At the SevenNet-0 (machine-learned potential) level, SrZnSn2O6 in P4/mmm shows a cell volume (Z = 1) of 134.8 Å³. According to PBE+U, GaNi2Eu in Pnma has a conventional cell volume (Z = 4) of 285.8 Å³ and a volume per atom of 17.86 Å³. At the r2SCAN+rVV10 level, CdCs2Br4 in P21/m shows a unit cell volume (14 atoms) of 545.4 Å³ and a volume per atom of 38.96 Å³. At the r2SCAN+rVV10 level, VNb4Rb5O15 in Pm shows a volume of the conventional unit cell of 383.2 Å³ and a number of atoms in the cell of 25. At the DFT-r2SCAN level, Pd2ZrMg in P4/mmm shows a volume of the conventional unit cell of 69.83 Å³ and a number of atoms in the cell of 4. According to DFT-r2SCAN, Mo4Ti3C7 in R-3m has a cell volume (hexagonal axes) of 426.3 Å³ and a number of atoms in the cell of 42. According to DFT-PBEsol, Na2FrAsTe4 in I-42m has a cell volume (Z = 2) of 620.9 Å³. At the DFT (LDA) level, C3Si2 in R3m shows a cell volume (hexagonal axes, 30 atoms) of 283.1 Å³. According to DFT-HSE06, VTi2O5 in C2/c has a unit cell volume (Z = 4) of 339.2 Å³. According to HSE12s, GaAuPdPt in P4mm has a unit cell volume (Z = 1) of 61.28 Å³. According to OFR2, In3Mg in I4/mmm has a cell volume (Z = 2) of 189.4 Å³. According to DFT-PBEsol, GeZr2C3 in P3m1 has a conventional cell volume (Z = 2) of 177.0 Å³. According to HISS, SnSi4Ge5 in Imm2 has a cell volume V of 445.2 Å³, a number of formula units Z of 2 and a volume per atom of 22.26 Å³. At the DFT-PBEsol level, Sn4Pb2TeSe5 in C2 (remark: doubtful: it relaxed to a cell whose proportions differ from the given one's by over 8%) shows a cell volume V of 665.7 Å³ and a number of formula units Z of 2. According to MACE-MPA-0 (machine-learned potential), Ti6MoCo5 in Cmmm has a cell volume (Z = 2) of 327.0 Å³. According to PET-MAD-S 1.6 (machine-learned potential), ZnGaInO4 in R3m has a unit cell volume (hexagonal axes, 21 atoms) of 244.3 Å³ and a volume per atom of 11.63 Å³. At the PET-OMat-S (machine-learned potential) level, Cu3Pd in R-3m shows a cell volume (hexagonal axes) of 155.3 Å³ and a number of atoms in the cell of 12. According to PET-OMat-S (machine-learned potential), VWN2 in P3m1 has a volume of the conventional unit cell (Z = 2) of 76.15 Å³. According to EAM (force field), AuNiAg2 in P4/mmm has a volume of the unit cell (4 atoms) of 62.65 Å³ and a volume per atom of 15.66 Å³. At the DFT-r2SCAN level, Ga2InNAsP in Pm shows a volume of the conventional unit cell (Z = 2) of 232.9 Å³ and a volume per atom of 19.41 Å³. According to DFT-PBEsol, Ca2Zn2PS2Cl in Imm2 has a conventional cell volume (16 atoms) of 332.7 Å³. According to PBE+rVV10L, TaLuN2F2 in P-4m2 has a cell volume of 71.70 Å³, a number of atoms in the cell of 6 and a volume per atom of 11.95 Å³. According to DFT-r2SCAN, Ir2Mg2Si in P4/mbm has a unit cell volume of 162.3 Å³ and a number of formula units Z of 2. According to PET-MAD-S 1.6 (machine-learned potential), Cs2NH5 in Cm has a cell volume V (16 atoms) of 324.8 Å³.